DFT results

When MgHfNi2Bi2 (I-42d) is calculated with DFT-r2SCAN, the vibrational entropy (50 K) is 23.4 J/(mol K), the vibrational entropy (100 K) is 75.6 J/(mol K), the vibrational entropy (200 K) is 159.0 J/(mol K), the vibrational entropy (298 K) is 214.2 J/(mol K), the vibrational entropy (600 K) is 316.2 J/(mol K) and the vibrational entropy (1000 K) is 392.4 J/(mol K).

We ran DFT-r2SCAN on Hf2Mn (Fd-3m) and found that its vibrational entropy (50 K) is 14.1 J/(mol K), its vibrational entropy (100 K) is 43.5 J/(mol K), its vibrational entropy (200 K) is 87.0 J/(mol K), its vibrational entropy (298 K) is 115.2 J/(mol K), its vibrational entropy (600 K) is 166.5 J/(mol K) and its vibrational entropy (1000 K) is 204.3 J/(mol K).

When CaMgPt (Pnma) is calculated with DFT-r2SCAN, the vibrational entropy (50 K) is 13.8 J/(mol K), the vibrational entropy (100 K) is 39.3 J/(mol K), the vibrational entropy (200 K) is 80.1 J/(mol K), the vibrational entropy (298 K) is 107.4 J/(mol K), the vibrational entropy (600 K) is 158.1 J/(mol K) and the vibrational entropy (1000 K) is 196.2 J/(mol K).

We ran DFT-r2SCAN on YFe3 (P63/mmc) and found that its vibrational entropy (50 K) is 8.8 J/(mol K), its vibrational entropy (100 K) is 38.0 J/(mol K), its vibrational entropy (200 K) is 91.2 J/(mol K), its vibrational entropy (298 K) is 127.6 J/(mol K), its vibrational entropy (600 K) is 195.2 J/(mol K) and its vibrational entropy (1000 K) is 245.6 J/(mol K).

When ZnBeSe2 (I-42d) is calculated with DFT-r2SCAN, the vibrational entropy (50 K) is 11.2 J/(mol K), the vibrational entropy (100 K) is 36.8 J/(mol K), the vibrational entropy (200 K) is 81.2 J/(mol K), the vibrational entropy (298 K) is 114.4 J/(mol K), the vibrational entropy (600 K) is 179.2 J/(mol K) and the vibrational entropy (1000 K) is 228.8 J/(mol K).

We ran r2SCAN+rVV10 on Ni(O2)2F2 (Pca21) and found that its vibrational entropy (50 K) is 26.6 J/(mol K), its vibrational entropy (100 K) is 70.0 J/(mol K), its vibrational entropy (200 K) is 142.8 J/(mol K), its vibrational entropy (298 K) is 196.0 J/(mol K), its vibrational entropy (600 K) is 301.0 J/(mol K) and its vibrational entropy (1000 K) is 384.3 J/(mol K).

We ran r2SCAN+rVV10 on PTeSe3 (P21/c) and found that its vibrational entropy (50 K) is 47.0 J/(mol K), its vibrational entropy (100 K) is 95.0 J/(mol K), its vibrational entropy (200 K) is 161.5 J/(mol K), its vibrational entropy (298 K) is 206.0 J/(mol K), its vibrational entropy (600 K) is 289.0 J/(mol K) and its vibrational entropy (1000 K) is 352.0 J/(mol K).

When MnCoSb (Fm-3m) is calculated with DFT-r2SCAN, the vibrational entropy (50 K) is 7.2 J/(mol K), the vibrational entropy (100 K) is 28.8 J/(mol K), the vibrational entropy (200 K) is 67.5 J/(mol K), the vibrational entropy (298 K) is 94.5 J/(mol K), the vibrational entropy (600 K) is 144.9 J/(mol K) and the vibrational entropy (1000 K) is 182.7 J/(mol K).

We ran DFT-r2SCAN on YCuZnP2 (P3m1) and found that its vibrational entropy (50 K) is 13.5 J/(mol K), its vibrational entropy (100 K) is 49.0 J/(mol K), its vibrational entropy (200 K) is 110.5 J/(mol K), its vibrational entropy (298 K) is 154.5 J/(mol K), its vibrational entropy (600 K) is 237.5 J/(mol K) and its vibrational entropy (1000 K) is 300.5 J/(mol K).

We ran DFT-r2SCAN on C15 LaNi2 (Fd-3m) and found that its vibrational entropy (50 K) is 16.5 J/(mol K), its vibrational entropy (100 K) is 46.5 J/(mol K), its vibrational entropy (200 K) is 90.3 J/(mol K), its vibrational entropy (298 K) is 118.8 J/(mol K), its vibrational entropy (600 K) is 170.1 J/(mol K) and its vibrational entropy (1000 K) is 207.9 J/(mol K). As measured, LaNi2 (phase not stated) has a standard entropy of 121.95 J/(mol K) (298.15 K, heat capacity integration).

When La3BeCrS7 (P63) is calculated with DFT-r2SCAN, the vibrational entropy (50 K) is 35 J/(mol K), the vibrational entropy (100 K) is 108 J/(mol K), the vibrational entropy (200 K) is 247 J/(mol K), the vibrational entropy (298 K) is 349 J/(mol K), the vibrational entropy (600 K) is 546 J/(mol K) and the vibrational entropy (1000 K) is 696 J/(mol K).

We ran r2SCAN+U on Fe3O4 (Cmcm) and found that its vibrational entropy (50 K) is 6.3 J/(mol K), its vibrational entropy (100 K) is 29.4 J/(mol K), its vibrational entropy (200 K) is 85.4 J/(mol K), its vibrational entropy (298 K) is 135.8 J/(mol K), its vibrational entropy (600 K) is 243.6 J/(mol K) and its vibrational entropy (1000 K) is 329.0 J/(mol K). As measured, Fe3O4 (magnetite, α, Fd-3m) has a standard entropy of 146.4 J/(mol K) (298 K).

When YCu2Ge2 (I4/mmm) is calculated with DFT-r2SCAN, the vibrational entropy (50 K) is 17.5 J/(mol K), the vibrational entropy (100 K) is 59.5 J/(mol K), the vibrational entropy (200 K) is 127.5 J/(mol K), the vibrational entropy (298 K) is 173.5 J/(mol K), the vibrational entropy (600 K) is 258.5 J/(mol K) and the vibrational entropy (1000 K) is 321.5 J/(mol K).

We ran r2SCAN+U on FeGeF6 (P-1) and found that its vibrational entropy (50 K) is 14.4 J/(mol K), its vibrational entropy (100 K) is 48.0 J/(mol K), its vibrational entropy (200 K) is 120.0 J/(mol K), its vibrational entropy (298 K) is 179.2 J/(mol K), its vibrational entropy (600 K) is 302.4 J/(mol K) and its vibrational entropy (1000 K) is 400.8 J/(mol K).

When Ca2AlF8 (C2/m) is calculated with DFT-r2SCAN, the vibrational entropy (50 K) is 15 J/(mol K), the vibrational entropy (100 K) is 62 J/(mol K), the vibrational entropy (200 K) is 166 J/(mol K), the vibrational entropy (298 K) is 251 J/(mol K), the vibrational entropy (600 K) is 424 J/(mol K) and the vibrational entropy (1000 K) is 560 J/(mol K).

When PrBO3 (Pnma) is calculated with DFT-r2SCAN, the vibrational entropy (50 K) is 5.5 J/(mol K), the vibrational entropy (100 K) is 23.0 J/(mol K), the vibrational entropy (200 K) is 59.5 J/(mol K), the vibrational entropy (298 K) is 89.0 J/(mol K), the vibrational entropy (600 K) is 155.5 J/(mol K) and the vibrational entropy (1000 K) is 213.0 J/(mol K).

When LaTeCl (P4/nmm) is calculated with r2SCAN+rVV10, the vibrational entropy (50 K) is 15.9 J/(mol K), the vibrational entropy (100 K) is 46.8 J/(mol K), the vibrational entropy (200 K) is 90.9 J/(mol K), the vibrational entropy (298 K) is 119.4 J/(mol K), the vibrational entropy (600 K) is 170.7 J/(mol K) and the vibrational entropy (1000 K) is 208.5 J/(mol K).

We ran r2SCAN+rVV10 on Cu2HgGeTeSe3 (Cm) and found that its vibrational entropy (50 K) is 60.0 J/(mol K), its vibrational entropy (100 K) is 139.2 J/(mol K), its vibrational entropy (200 K) is 254.4 J/(mol K), its vibrational entropy (298 K) is 328.8 J/(mol K), its vibrational entropy (600 K) is 464.8 J/(mol K) and its vibrational entropy (1000 K) is 566.4 J/(mol K).

We ran r2SCAN+U+rVV10 on CsMnCl3 (R-3m) and found that its vibrational entropy (50 K) is 34.0 J/(mol K), its vibrational entropy (100 K) is 85.0 J/(mol K), its vibrational entropy (200 K) is 157.0 J/(mol K), its vibrational entropy (298 K) is 204.0 J/(mol K), its vibrational entropy (600 K) is 289.0 J/(mol K) and its vibrational entropy (1000 K) is 352.5 J/(mol K).

When Pb2TeO5 (C2/c) is calculated with DFT-r2SCAN, the vibrational entropy (50 K) is 32.0 J/(mol K), the vibrational entropy (100 K) is 77.6 J/(mol K), the vibrational entropy (200 K) is 152.8 J/(mol K), the vibrational entropy (298 K) is 212.8 J/(mol K), the vibrational entropy (600 K) is 336.0 J/(mol K) and the vibrational entropy (1000 K) is 434.4 J/(mol K).

We ran DFT-r2SCAN on RbAuF4 (I4/mcm) and found that its vibrational entropy (50 K) is 42.6 J/(mol K), its vibrational entropy (100 K) is 90.0 J/(mol K), its vibrational entropy (200 K) is 159.0 J/(mol K), its vibrational entropy (298 K) is 207.6 J/(mol K), its vibrational entropy (600 K) is 304.2 J/(mol K) and its vibrational entropy (1000 K) is 378.6 J/(mol K).

We ran DFT-r2SCAN on Ca2ZrTiO6 (P21/c) and found that its vibrational entropy (50 K) is 8 J/(mol K), its vibrational entropy (100 K) is 40 J/(mol K), its vibrational entropy (200 K) is 123 J/(mol K), its vibrational entropy (298 K) is 194 J/(mol K), its vibrational entropy (600 K) is 347 J/(mol K) and its vibrational entropy (1000 K) is 469 J/(mol K).

When Rb3Nb(O2)4 (I-42m) is calculated with DFT-r2SCAN, the vibrational entropy (50 K) is 53 J/(mol K), the vibrational entropy (100 K) is 130 J/(mol K), the vibrational entropy (200 K) is 248 J/(mol K), the vibrational entropy (298 K) is 337 J/(mol K), the vibrational entropy (600 K) is 520 J/(mol K) and the vibrational entropy (1000 K) is 666 J/(mol K).

When Be5Te3Se2 (I-4m2) is calculated with DFT-r2SCAN, the vibrational entropy (50 K) is 25 J/(mol K), the vibrational entropy (100 K) is 79 J/(mol K), the vibrational entropy (200 K) is 173 J/(mol K), the vibrational entropy (298 K) is 248 J/(mol K), the vibrational entropy (600 K) is 404 J/(mol K) and the vibrational entropy (1000 K) is 527 J/(mol K).

When CrSnSe3 (P21/m) is calculated with r2SCAN+rVV10, the vibrational entropy (50 K) is 22.5 J/(mol K), the vibrational entropy (100 K) is 67.0 J/(mol K), the vibrational entropy (200 K) is 137.0 J/(mol K), the vibrational entropy (298 K) is 183.0 J/(mol K), the vibrational entropy (600 K) is 268.0 J/(mol K) and the vibrational entropy (1000 K) is 331.5 J/(mol K).

We ran DFT-r2SCAN on YOF (Pbca) and found that its vibrational entropy (50 K) is 2.7 J/(mol K), its vibrational entropy (100 K) is 13.5 J/(mol K), its vibrational entropy (200 K) is 40.2 J/(mol K), its vibrational entropy (298 K) is 63.0 J/(mol K), its vibrational entropy (600 K) is 110.1 J/(mol K) and its vibrational entropy (1000 K) is 147.0 J/(mol K).

When CdGa4Sb4S (R3m) is calculated with r2SCAN+rVV10, the vibrational entropy (50 K) is 62 J/(mol K), the vibrational entropy (100 K) is 151 J/(mol K), the vibrational entropy (200 K) is 288 J/(mol K), the vibrational entropy (298 K) is 379 J/(mol K), the vibrational entropy (600 K) is 548 J/(mol K) and the vibrational entropy (1000 K) is 675 J/(mol K).

When cubic SrF2 is calculated with DFT-r2SCAN, the vibrational entropy (50 K) is 4.8 J/(mol K), the vibrational entropy (100 K) is 21.0 J/(mol K), the vibrational entropy (200 K) is 55.5 J/(mol K), the vibrational entropy (298 K) is 81.3 J/(mol K), the vibrational entropy (600 K) is 130.8 J/(mol K) and the vibrational entropy (1000 K) is 168.6 J/(mol K). Measurements on SrF2 (Fm-3m) find a standard entropy of 82.1 J/(mol K) (298 K).

When CaTa2O6 (P42/mnm) is calculated with DFT-r2SCAN, the vibrational entropy (50 K) is 14.4 J/(mol K), the vibrational entropy (100 K) is 46.8 J/(mol K), the vibrational entropy (200 K) is 117.9 J/(mol K), the vibrational entropy (298 K) is 180.0 J/(mol K), the vibrational entropy (600 K) is 314.1 J/(mol K) and the vibrational entropy (1000 K) is 423.0 J/(mol K).

When Ba2GeSi3O10 (P21) is calculated with DFT-r2SCAN, the vibrational entropy (50 K) is 34 J/(mol K), the vibrational entropy (100 K) is 98 J/(mol K), the vibrational entropy (200 K) is 218 J/(mol K), the vibrational entropy (298 K) is 317 J/(mol K), the vibrational entropy (600 K) is 536 J/(mol K) and the vibrational entropy (1000 K) is 723 J/(mol K).

When IrTe6Br3 (R-3c) is calculated with r2SCAN+rVV10, the vibrational entropy (50 K) is 85 J/(mol K), the vibrational entropy (100 K) is 197 J/(mol K), the vibrational entropy (200 K) is 349 J/(mol K), the vibrational entropy (298 K) is 444 J/(mol K), the vibrational entropy (600 K) is 616 J/(mol K) and the vibrational entropy (1000 K) is 743 J/(mol K).

We ran r2SCAN+U on ZnMnF6 (P-31c) and found that its vibrational entropy (50 K) is 10.4 J/(mol K), its vibrational entropy (100 K) is 41.6 J/(mol K), its vibrational entropy (200 K) is 112.0 J/(mol K), its vibrational entropy (298 K) is 170.4 J/(mol K), its vibrational entropy (600 K) is 293.6 J/(mol K) and its vibrational entropy (1000 K) is 392.0 J/(mol K).